First-principles data

[r2SCAN+rVV10] GaSiSe (space group R-3m): magnetic moment = 0.0 μB/atom
[r2SCAN+rVV10] U2H2Br3Cl (space group P3m1): magnetic moment = 0.0 μB/atom
[r2SCAN] NbMn3B2 (space group P6/mmm): magnetic moment = 0.9 μB/atom
[r2SCAN+U] Ba3Fe2Ge4O14 (space group C2): magnetic moment = 0.0 μB/atom
[r2SCAN+U+rVV10] C6H20CuMnO16 (space group P-1): magnetic moment = 0.1 μB/atom
[r2SCAN+U] Zn2Fe3CrO8 (space group R-3m): magnetic moment = 0.9 μB/atom
[r2SCAN] In2Ti9N8 (space group P-3m1): magnetic moment = 0.0 μB/atom
[r2SCAN+rVV10] FrFeP (space group C2/m): magnetic moment = 0.0 μB/atom
[MS-PBEl] Ti3RuCoCu (space group I4/mmm), I4/mmm configuration, 100% heteroatomic pairs: magnetic moment = 0.1 μB/atom
[r2SCAN+rVV10] La2ZnSb (space group Amm2): magnetic moment = 0.0 μB/atom
[HSE06] Na2MnSnSe4 (space group I-4) (remark: doubtful: it relaxed to a cell whose proportions differ from the given one's by over 8%): magnetic moment = 0.0 μB/atom
[r2SCAN] Ru5Rh7 (space group R-3m): magnetic moment = 0.0 μB/atom
[rMS-RPBEl] MnVFeSi (space group Pmm2), 2 + 2 superlattice: magnetic moment = 1.0 μB/atom
[r2SCAN+rVV10] Na2Y2NpS6 (space group C2/m): magnetic moment = 0.0 μB/atom
[r2SCAN+rVV10] C10H24N2NiO6 (space group C2): magnetic moment = 0.0 μB/atom
[PBEsol] Sc2CoAs (space group Amm2), (010) surface, 10.7 Å film: magnetic moment = 0.1 μB/atom
[PBEsol] MnFe3PtNi (space group Pm): magnetic moment = 1.5 μB/atom
[PBEsol+SOC] Cu2FeCl4 (space group I-42m): magnetic moment = 0.0 μB/atom
[r2SCAN] Nb3Fe4ZnSb4 (space group R3m): magnetic moment = 0.0 μB/atom
[r2SCAN] Sc2MnAgC (space group P4/mmm), ε_[001] = +0.5%, uniaxial: magnetic moment = 0.0 μB/atom
[r2SCAN+rVV10] Tl4PaU3S12 (space group Im-3m): magnetic moment = 0.0 μB/atom
[r2SCAN+rVV10] RbHgPuTe3 (space group P21/m): magnetic moment = 0.8 μB/atom
[r2SCAN+U+rVV10] KScVCl6 (space group P-31c): magnetic moment = 0.3 μB/atom
[r2SCAN] 3C-BaOsO3: magnetic moment = 0.0 μB/atom
[r2SCAN+rVV10] LaGdH2Cl4 (space group P-6m2): magnetic moment = 0.0 μB/atom
[B3LYP] Ag2Al2SeS3 (space group C2): magnetic moment = 0.0 μB/atom
[r2SCAN+D4] cubic Laves phase GdFe2: magnetic moment = 1.1 μB/atom [measured: saturation moment per atom 1.2 μB (C15 Laves (MgCu2 type))]
[r2SCAN] K2TlPuO6 (space group Fm-3m): magnetic moment = 0.0 μB/atom
[r2SCAN] Rb2HgNp3O12 (space group C2/m): magnetic moment = 0.1 μB/atom
[r2SCAN] NbMn2Ni9 (space group P4/mmm) (remark: the magnetic order is undecided): magnetic moment = 0.9 μB/atom
[r2SCAN] WFeRh2 (space group P4/mmm): magnetic moment = 0.5 μB/atom
[r2SCAN+rVV10] Bi2CoTe5 (space group P1) (remark: the magnetic order is undecided): magnetic moment = 0.0 μB/atom